* trigonal TlU(PO₄)₂ in P3̄m1: r2SCAN+U number of electrons in occupied 6s states per Tl atom 1.9, VBM-referenced center of mass of the occupied Tl 6s partial DOS -2.10 eV, number of electrons in occupied 6p states per Tl atom 0.3, VBM-referenced center of mass of the occupied Tl 6p partial DOS -2.38 eV, number of electrons in occupied 6d states per U atom 1.6, VBM-referenced center of mass of the occupied U 6d partial DOS -4.46 eV
* triclinic PbHg₂O₂(SO₄) in P1̄: r2SCAN meta-GGA number of electrons in occupied 3p states per S atom 1.2, VBM-referenced center of mass of the occupied S 3p partial DOS -6.33 eV, number of electrons in occupied 2p states per O atom 4.9, VBM-referenced center of mass of the occupied O 2p partial DOS -2.91 eV
* tetragonal Y₂MgNi₄Ga₃ in P4̄m2: r2SCAN meta-GGA number of electrons in occupied 4d states per Y atom 2.1, EF-referenced center of mass of the occupied Y 4d partial DOS -2.43 eV, number of electrons in occupied 3d states per Ni atom 8.9, EF-referenced center of mass of the occupied Ni 3d partial DOS -1.92 eV, number of electrons in occupied 4s states per Ga atom 1.3, EF-referenced center of mass of the occupied Ga 4s partial DOS -6.89 eV
* tetragonal V₄GaSn in P4/mmm: r2SCAN meta-GGA number of electrons in occupied 3d states per V atom 4.0, EF-referenced center of mass of the occupied V 3d partial DOS -1.27 eV, number of electrons in occupied 4s states per Ga atom 1.2, EF-referenced center of mass of the occupied Ga 4s partial DOS -6.77 eV, number of electrons in occupied 4p states per Ga atom 2.5, EF-referenced center of mass of the occupied Ga 4p partial DOS -2.72 eV
* Ca3Co4Ga4 in I-43m: r2SCAN meta-GGA number of electrons in occupied 3d states per Co atom 7.9, EF-referenced center of mass of the occupied Co 3d partial DOS -2.10 eV, number of electrons in occupied 4s states per Ga atom 1.5, EF-referenced center of mass of the occupied Ga 4s partial DOS -6.43 eV, number of electrons in occupied 4p states per Ga atom 2.8, EF-referenced center of mass of the occupied Ga 4p partial DOS -2.28 eV
* monoclinic SrSnBr₄ in P2/m: r2SCAN+rVV10 number of electrons in occupied 5s states per Sn atom 2.0, VBM-referenced center of mass of the occupied Sn 5s partial DOS -4.91 eV, number of electrons in occupied 5p states per Sn atom 1.4, number of electrons in occupied 4p states per Br atom 5.5, VBM-referenced center of mass of the occupied Br 4p partial DOS -2.22 eV
* hexagonal Nb₅CuSn₃ in P6₃/mcm: r2SCAN meta-GGA number of electrons in occupied 4d states per Nb atom 4.4, EF-referenced center of mass of the occupied Nb 4d partial DOS -2.34 eV, number of electrons in occupied 3d states per Cu atom 9.6, EF-referenced center of mass of the occupied Cu 3d partial DOS -3.45 eV, number of electrons in occupied 5s states per Sn atom 1.2, EF-referenced center of mass of the occupied Sn 5s partial DOS -8.45 eV
* rhombohedral GaCr₃VTe₈ in R3m: r2SCAN+rVV10 number of electrons in occupied 4s states per Ga atom 1.2, EF-referenced center of mass of the occupied Ga 4s partial DOS -7.60 eV, number of electrons in occupied 4p states per Ga atom 1.9, number of electrons in occupied 3d states per Cr atom 4.9, EF-referenced center of mass of the occupied Cr 3d partial DOS -2.33 eV, number of electrons in occupied 3d states per V atom 3.8
* monoclinic CrTiO₄ in P2/c: r2SCAN+U number of electrons in occupied 3d states per Cr atom 3.9, VBM-referenced center of mass of the occupied Cr 3d partial DOS -3.42 eV, number of electrons in occupied 3d states per Ti atom 1.9, VBM-referenced center of mass of the occupied Ti 3d partial DOS -4.09 eV, number of electrons in occupied 2p states per O atom 4.9, VBM-referenced center of mass of the occupied O 2p partial DOS -3.49 eV
* monoclinic Sn₄(C₂O₄)(PO₄)₂ in P2₁/c: r2SCAN meta-GGA number of electrons in occupied 3p states per P atom 1.1, VBM-referenced center of mass of the occupied P 3p partial DOS -6.09 eV, number of electrons in occupied 2p states per O atom 4.9, VBM-referenced center of mass of the occupied O 2p partial DOS -4.18 eV
* triclinic C₁₁H₁₃NO₃ in P1̄: r2SCAN+rVV10 number of electrons in occupied 2p states per C atom 2.7, VBM-referenced center of mass of the occupied C 2p partial DOS -4.90 eV, number of electrons in occupied 1s states per H atom 0.6, VBM-referenced center of mass of the occupied H 1s partial DOS -5.50 eV, number of electrons in occupied 2p states per O atom 4.6, VBM-referenced center of mass of the occupied O 2p partial DOS -4.16 eV
* Cu3Sb2 in Ibam: r2SCAN meta-GGA number of electrons in occupied 3d states per Cu atom 9.7, EF-referenced center of mass of the occupied Cu 3d partial DOS -3.29 eV, number of electrons in occupied 5s states per Sb atom 1.8, EF-referenced center of mass of the occupied Sb 5s partial DOS -9.40 eV, number of electrons in occupied 5p states per Sb atom 3.7, EF-referenced center of mass of the occupied Sb 5p partial DOS -3.39 eV